We ran AFQMC on wurtzite zinc monoselenide and found that its cohesive energy is 2.880 eV/atom. In experiments on ZnSe (zincblende, F-43m), the cohesive energy is 2.7 eV per atom.
When BaCoO6Pu (P-31c) is calculated with r²SCAN+U, the energy above hull is 91 meV/atom, the density is 6.57 g/cm³ and the formation energy with spin-orbit coupling is -2.404 eV/atom.
When GeNaNd3S7 (P63) (at 300 K) is calculated with r²SCAN, the lattice thermal conductivity within one 100 nm grain (a) is 1.2 W/(m K), the lattice thermal conductivity within one 100 nm grain (b) is 1.2 W/(m K) and the lattice thermal conductivity within one 100 nm grain (c) is 1.9 W/(m K).
When free holes in barium calcium carbonate (BaCa(CO3)2) (P321) is calculated with HSE06+SOC, the highest power factor over relaxation time (300 K) is 13 ×10¹⁰ W/(m K² s), the highest power factor over relaxation time (600 K) is 20 ×10¹⁰ W/(m K² s) and the highest power factor over relaxation time (900 K) is 19 ×10¹⁰ W/(m K² s).
When CoP2RuZr (I-4m2) is calculated with MS1, the volume is 13.5 Å³ per atom.
When GePt4Se5 (R-3m) is calculated with PET-OMat-S (machine-learned potential), the elastic constant C44 is 58.68 GPa, the Poisson's ratio (Hill average) is 0.374, the longitudinal speed of sound in a polycrystal is 3.663 km/s, the transverse speed of sound in a polycrystal is 1.642 km/s and the elastic Debye temperature is 206.4 K.
We ran r²SCAN on GaLaPd2 (Pnma) and found that its resistivity times mean free path along worst axis is 28.4 ×10⁻¹⁶ Ω m².
When H5KNa4 (R-3m) is calculated with PBEsol, the energy of formation is -0.20 eV per atom.
We ran r²SCAN on Pd2ScY3 (Immm) and found that its states at the Fermi level per eV per atom of its element (Y 4d) is 1.43, its states at the Fermi level per eV per atom of its element (Sc 3d) is 1.22 and its states at the Fermi level per eV per atom of its element (Pd 4d) is 0.15.
When Cu2GeMgTe4 (I-42m) (at 2 GPa) is calculated with vdW-DF-cx, the volume is 28.0 Å³ per atom.
When TlCoUSe3 (Cmcm) is calculated with r²SCAN+rVV10, the hole mass (along c) is 3.1 m_e, the hole mass (along a) is 5.1 m_e and the hole mass (along b) is 6.8 m_e.
We ran r²SCAN+rVV10 on Cs4I2O (I4/mmm) and found that its mean electron mass is 0.38 electron masses.
When the Cu_i defect in WC-type niobium(III) nitride is calculated with r²SCAN, the binding energy of one added Cu atom is -6.81 eV, the volume that one added Cu atom takes up is 13.9 Å³ and the change of the cell's net moment with one Cu atom added is 0.00 μB.
When Ca2Au2Ga3Al (Cm) (at 2 GPa) is calculated with r²SCAN, the longest distance from Au to its first shell of neighbours is 3.104 Å and the change in volume is -2.441 %.
When BaIr2O6 (P-31m) is calculated with r²SCAN, the vibrational free energy (50 K) is 64 meV/atom, the vibrational free energy (100 K) is 61 meV/atom, the vibrational free energy (200 K) is 49 meV/atom, the vibrational free energy (298 K) is 29 meV/atom, the vibrational free energy (600 K) is -67 meV/atom and the vibrational free energy (1000 K) is -250 meV/atom.
When Ag2CaGe2 (I4/mmm) (on the lattice of CaNi2Ge2) is calculated with PBEsol, the resistivity at 300 K is 6.9 μΩ cm.
We ran r²SCAN on CoPt3Sc2Si4 (P-4m2) and found that its states at the Fermi level per eV per atom of its element (Sc 3d) is 0.83, its states at the Fermi level per eV per atom of its element (Co 3d) is 0.56, its states at the Fermi level per eV per atom of its element (Pt 5d) is 0.17 and its states at the Fermi level per eV per atom of its element (Si 3p) is 0.26.
We ran r²SCAN on LaPbPd (P-62m) and found that its interband ε2 (3 eV) is 15 and its interband ε2 (5 eV) is 9.1.
When CdSe (P63mc) is calculated with GW (G₀W₀@r²SCAN), the theoretical least direct gap is 1.76 eV, the quasiparticle weight at valence top is 0.77, the quasiparticle weight at conduction bottom is 0.80, the theoretical band gap with spin-orbit coupling is 1.64 eV and the theoretical least direct gap with spin-orbit coupling is 1.64 eV. In experiments on CdSe (hexagonal, P63mc), the band gap is 1.7 eV. In experiments on CdSe (wurtzite, P63mc), the band gap is 1.75 eV (298 K).
When AsCoLaN(100) (P4/nmm) (terminated by AsCoLaN over AsCoLaN) is calculated with r²SCAN, the outer atoms move out from slab middle (La) is -0.23 Å, the outer atoms move out from slab middle (Co) is -0.16 Å, the outer atoms move out from slab middle (As) is 0.19 Å and the outer atoms move out from slab middle (N) is -0.27 Å.
When harmunite (monocalcium ferrite) is calculated with r²SCAN+U, the elastic constant (C11) is 293 GPa, the elastic constant (C12) is 93.1 GPa, the elastic constant (C13) is 120 GPa, the elastic constant (C22) is 349 GPa, the elastic constant (C23) is 114 GPa and the elastic constant (C33) is 317 GPa.
We ran r²SCAN+U on I8Na2PbPu (P2/m) and found that its energy above hull is 73 meV/atom and its density is 4.87 g/cm³.
We ran r²SCAN on IO8S2Tl (C2/m) and found that its mean electron mass is 1.60 electron masses.
We ran r²SCAN+SOC on zinc-blende GaP (F-43m) and found that its undoped carriers of each sign (900 K) is 1.6e+15 per cm³.